Computed values

| Crystal | Symmetry | Method | Result |
|---|---|---|---|
| La$_2$GaIrO$_6$ | P2$_1$/c, no. 14 | r²SCAN | volume of the conventional unit cell 246.0 Å³; number of formula units Z 2; volume per atom 12.30 Å³ |
| KLaIn$_2$Pb$_2$ | I4/mmm, no. 139 | r2SCAN+rVV10 | cell volume 708.7 Å³; number of formula units Z 4 |
| NiSnIn | Imma | PBEsol | conventional cell volume (Z = 4) 234.6 Å³ |
| BaZn2Ga2 | P4/nmm | r²SCAN | cell volume (10 atoms) 219.4 Å³ |
| rhombohedral BiAlO$_3$ | R3c, no. 161 | r²SCAN | unit cell volume (hexagonal axes, 30 atoms) 333.3 Å³ |
| gallium antimonate | P3$_1$21, no. 152 | SevenNet-0 (machine-learned potential) | conventional cell volume (18 atoms) 290.6 Å³ |
| K2AlF5 | P4/mmm | r2SCAN0 | unit cell volume (8 atoms) 126.9 Å³ |
| AuAlSSe | I2$_1$2$_1$2$_1$, no. 24 | PBEsol | unit cell volume 351.8 Å³; number of atoms in the cell 16 |
| BiNbAs2I2 | Imm2 | PET-OMAD-S (machine-learned potential) | cell volume V 743.3 Å³; number of atoms in the cell 24 |
| La8Ir5Ag | I-4 | r²SCAN | unit cell volume 748.4 Å³; number of formula units Z 2 |
| Hf$_2$Ni$_2$AlSb | I-42d, no. 122 | PBEsol | cell volume 421.8 Å³; number of atoms in the cell 24 |
| Hg$_2$SiS$_4$ | I-42m, no. 121 | r²SCAN | conventional cell volume 348.1 Å³; number of formula units Z 2 |
| NiHgC6N6 | Fm-3m | PBEsol | unit cell volume (56 atoms) 1241 Å³ |
| KSnBr3 | R-3 | r2SCAN+rVV10 | cell volume V (hexagonal axes, 30 atoms) 1137 Å³ |
| LaS2 | C2/m | PBEsol | unit cell volume (12 atoms) 298.2 Å³; volume per atom 24.85 Å³ |
| Al$_5$As$_2$Sb$_3$ | Imm2, no. 44 | r²SCAN | conventional cell volume 533.3 Å³; number of formula units Z 2 |
| Ba$_5$LaZn$_2$Ta$_4$O$_{18}$ | P3, no. 143 | r²SCAN | cell volume V (30 atoms) 408.0 Å³ |
| antiperovskite Pr3InN | Pm-3m | r²SCAN | volume of the unit cell (5 atoms) 131.2 Å³ |
| CsLi$_3$Cd$_2$Se$_4$ | I-4m2, no. 119 | r²SCAN | unit cell volume 516.4 Å³; number of atoms in the cell 20; volume per atom 25.82 Å³ |
| TaMo$_2$C$_2$ | R-3m, no. 166 | r²SCAN | unit-cell volume (hexagonal axes) 179.2 Å³; number of formula units Z 3; volume per atom 11.95 Å³ |
| Nb$_3$CrRu$_4$ | Im-3m, no. 229 | AM05 | cell volume V 237.5 Å³; number of atoms in the cell 16; volume per atom 14.84 Å³ |
| Hf$_6$ZrSnO$_{16}$ | Amm2, no. 38 | PBEsol | conventional cell volume (48 atoms) 525.2 Å³ |
| MgCrO2 | I4/mcm | r2SCAN+U | volume of the unit cell 171.8 Å³; number of formula units Z 4 |
| Ba$_2$NCl | R-3m, no. 166 | PET-OMat-S+D3(BJ) (machine-learned potential) | cell volume (hexagonal axes) 332.7 Å³; number of formula units Z 3; volume per atom 27.72 Å³ |